DFT results

Cd2 Hg2 Se1 Te3 (space group Cm, #8) by Stillinger-Weber (force field) → volume of the unit cell 1033 Å³, number of formula units Z 4
F5 Rb1 Ti1 (space group Imma, #74) by r²SCAN+U → volume of the conventional unit cell 461.7 Å³, number of atoms in the cell 28, volume per atom 16.49 Å³
Hf5TiC4N2 (space group C2/m) by PET-OMat-S (machine-learned potential) → unit cell volume 286.4 Å³, number of atoms in the cell 24
Bi3 Li12 O16 Ta1 (space group R3m, #160) by MACE-MPA-0 (machine-learned potential) → volume of the conventional unit cell (hexagonal axes, Z = 3) 1008 Å³